1. Ti2CSe (space group P6_3/mmc): DFT-r2SCAN C_abs/V of a small sphere in water (400–700 nm) 17 μm²/μm³, C_abs/V of a small sphere in water (700–1350 nm) 6.5 μm²/μm³
2. MgAg4Ga3 (space group C2/m): DFT-r2SCAN C_abs/V of a small sphere in water (400–700 nm) 13 μm²/μm³, C_abs/V of a small sphere in water (700–1350 nm) 1.7 μm²/μm³
3. LaPtAlSi2 (space group I4mm): DFT-r2SCAN C_abs/V of a small sphere in water (400–700 nm) 13 μm²/μm³, C_abs/V of a small sphere in water (700–1350 nm) 5.2 μm²/μm³
4. AgSnTeSe4 (space group Imma): r2SCAN+rVV10 C_abs/V of a small sphere in water (400–700 nm) 8.5 μm²/μm³, C_abs/V of a small sphere in water (700–1350 nm) 3.5 μm²/μm³
5. Sc2PdSi3 (space group P6/mmm): DFT-r2SCAN C_abs/V of a small sphere in water (400–700 nm) 14 μm²/μm³, C_abs/V of a small sphere in water (700–1350 nm) 5.0 μm²/μm³
6. Ca2Au3Al4Si2 (space group Cmmm): DFT-r2SCAN C_abs/V of a small sphere in water (400–700 nm) 20 μm²/μm³, C_abs/V of a small sphere in water (700–1350 nm) 7.4 μm²/μm³
7. La5Y3Se8 (space group R-3m): r2SCAN+rVV10 C_abs/V of a small sphere in water (400–700 nm) 43 μm²/μm³, C_abs/V of a small sphere in water (700–1350 nm) 13 μm²/μm³